Calculated properties

DyVO4 (space group I41/a)
functional: r2SCAN
mean on-site interatomic force constant (IFC) for Dy: 199 N/m
mean on-site interatomic force constant (IFC) for V: 725 N/m
mean on-site interatomic force constant (IFC) for O: 237 N/m

RbAsCl3F (space group #1), -1.5% biaxial strain parallel to (001)
functional: PBEsol
remark: doubtful
calculated energy band gap: 3.5 eV

Y4ScTe5 (space group I4/m)
functional: r²SCAN+rVV10
lightness in the CIE L*a*b* color space: 55
CIE 1976 a* coordinate: 23
b* coordinate in CIELAB colour space: 19
C* value in CIELAB color space: 29

Sr12Ag5In intermetallic (space group #71)
functional: r2SCAN
average volume per atom: 38 A^3/atom